FeTe₂O₅Br (P2₁/c, monoclinic) / r2SCAN+D3 / volume of the unit cell: 1200 Å³ / number of atoms in the cell: 72
CdAsP (C2, monoclinic) / BEEF-vdW / unit cell volume: 301.5 Å³ / number of atoms in the cell: 12
Al₄AsSb₃ (Amm2, orthorhombic) / PBEsol / unit cell volume (16 atoms): 442.5 Å³
Au₂AgKSe₂ (C2/m, monoclinic) / HSE06 / unit-cell volume: 370.3 Å³ / number of formula units Z: 2 / volume per atom: 30.86 Å³
half-Heusler BiPdGd / PBE+D3 / cell volume (Z = 4): 298.1 Å³
CdZn₃Se₄ (P4̄3m, cubic) / PBEsol / unit cell volume (8 atoms): 190.2 Å³
GaY₆As₂ (P6̄2m, hexagonal) / r2SCAN / cell volume V: 231.0 Å³ / number of formula units Z: 1
Cu₂Ca₃O₅ (Immm, orthorhombic) / PBEsol / unit cell volume: 238.3 Å³ / number of formula units Z: 2
orthorhombic InS / r2SCAN+rVV10 / cell volume V (Z = 4): 190.8 Å³
C₂GeSi (R3m, rhombohedral) / PET-MAD-S 1.6 (machine-learned potential) / unit cell volume (hexagonal axes): 286.2 Å³ / number of atoms in the cell: 24 / volume per atom: 11.93 Å³
gamma-CuI / GFN1-xTB (tight binding) / cell volume V: 237.5 Å³ / number of formula units Z: 4 / volume per atom: 29.68 Å³
ScLiRb₂Cl₆ (Fm3̄m, cubic) / HSE06 / unit cell volume: 1050 Å³ / number of atoms in the cell: 40 / volume per atom: 26.24 Å³
Th₂SiGeO₈ (I4̄m2, tetragonal) / PBEsol / volume of the unit cell (24 atoms): 331.3 Å³
Mo₂ZnMgAs₄ (P3̄m1, trigonal) / AM05 / volume of the conventional unit cell: 140.1 Å³ / number of formula units Z: 1
V₂ThSiCP (P4/mmm, tetragonal) / r2SCAN / cell volume V (12 atoms): 176.6 Å³
ScAgCsTe₃ (P2₁/m, monoclinic) / r2SCAN+rVV10 / unit-cell volume: 409.0 Å³ / number of atoms in the cell: 12 / volume per atom: 34.08 Å³
MgSmCsTe₃ (Cmcm, orthorhombic) / r2SCAN+rVV10 / unit cell volume: 910.1 Å³ / number of atoms in the cell: 24
CsCl-type RhBe / PET-OMAD-S (machine-learned potential) / cell volume (2 atoms): 20.83 Å³
MoTlF6 (R-3) / PBEsol / unit-cell volume (hexagonal axes, 24 atoms): 537.2 Å³
Ti2NiIr2AgAl2 (P-4m2) / r2SCAN / unit-cell volume: 115.1 Å³ / number of atoms in the cell: 8
CuPd₂Si₄ (R3̄m, rhombohedral) / r2SCAN / conventional cell volume (hexagonal axes, 21 atoms): 318.4 Å³
GeSiO₄ (Pmn2₁, orthorhombic) / LDA / unit-cell volume: 101.1 Å³ / number of formula units Z: 2 / volume per atom: 8.423 Å³
PdCeP (P6₃/mmc, hexagonal) / r2SCAN / cell volume V (6 atoms): 122.0 Å³
pyrochlore Ti₂Sm₂O₇ / r2SCAN / cell volume (Z = 8): 1073 Å³ / volume per atom: 12.19 Å³